At the rev-vdW-DF2 level, AuBiNCl [R3m, #160] shows a conventional cell volume (hexagonal axes, Z = 3) of 237.6 Å³.
At the r2SCAN level, PtGe2Si21O48 [C2, #5] shows a conventional cell volume of 1882 Å³, a number of atoms in the cell of 144 and a volume per atom of 13.07 Å³.